First-principles data

formula  symmetry  theory  result
HfN6Ta3Ti2  Pmm2, #25  PBE  volume of the conventional unit cell 127.0 Å³; number of atoms in the cell 12
CNb2Sn MAX phase  -  PBEsol  unit cell volume 124.4 Å³; number of formula units Z 2
AuBiO2  C2/m, #12  SevenNet-l3i5 (machine-learned potential)  unit cell volume 301.4 Å³; number of formula units Z 4; volume per atom 18.84 Å³
InPd2  P63/mmc, #194  r2SCAN  volume of the unit cell (Z = 2) 99.90 Å³
IrRu3  Imm2, #44  CHGNet 0.3.0 (machine-learned potential)  conventional cell volume (Z = 2) 112.7 Å³
O4Sr5  P4/nmm, #129  r2SCAN  cell volume V (72 atoms) 1482 Å³; volume per atom 20.59 Å³
GaRhRuZr  F-43m, #216  PET-OMat-S (machine-learned potential)  cell volume V (16 atoms) 250.7 Å³
Ti2BC  Pmma  r2SCAN  unit cell volume (32 atoms) 340.2 Å³
Na2O3V  Cmc21, #36  r2SCAN  unit-cell volume 328.5 Å³; number of formula units Z 4; volume per atom 13.69 Å³
As2Ge3P  C2/m, #12  r2SCAN+rVV10  unit cell volume 547.9 Å³; number of formula units Z 4
Al3La2Sn  P6/mmm, #191  r2SCAN  volume of the unit cell (Z = 2) 315.5 Å³
rocksalt SeSn  -  HSEsol  unit cell volume (8 atoms) 209.4 Å³